Computed values

Within r2SCAN meta-GGA, InGa₅Al (space group P4/mmm) is found to have a Ga–Al nearest-neighbor distance of 2.86 angstrom, a first-neighbor distance r(Ga–Ga) of 2.86 angstrom and an In–Ga nearest-neighbor distance of 2.95 angstrom. Within r2SCAN meta-GGA, CoNi₁₄Zn (space group Amm2) is found to have a Co–Ni nearest-neighbor distance of 2.46 angstrom, a first-neighbor distance r(Ni–Ni) of 2.46 angstrom and a Ni–Zn nearest-neighbor distance of 2.46 angstrom. AgSn₃Te₄ (space group P2/c) was studied in r2SCAN+rVV10, where its Ag–Te nearest-neighbor distance equals 3.01 angstrom and its Sn–Te nearest-neighbor distance equals 3.07 angstrom. Within r2SCAN meta-GGA, La₄Ni₂In₃ (space group P2/m) is found to have a first-neighbor distance r(Ni–Ni) of 2.42 angstrom, a La–Ni nearest-neighbor distance of 2.83 angstrom, a Ni–In nearest-neighbor distance of 2.84 angstrom and a first-neighbor distance r(In–In) of 3.08 angstrom.